| formula | space group | case | theory | minimum optical phonon frequency ω$_{min}$ at the Γ point (imaginary modes negative) [cm⁻¹] |
|---|---|---|---|---|
| Nb2Se5 | Pmmn | - | PBEsol | 15.08 |
| ScTaO4 | Pnc2 | -1.6% uniaxial strain along [001] | MACE-MPA-0 (machine-learned potential) | 124.2 |
| L10 TiAl | - | pressure: 8 GPa | EAM (force field) | 308.3 |
| alpha-Pt$_2$Si | - | [100]–[001] shear strain: +1.12% | r2SCAN | 137.2 |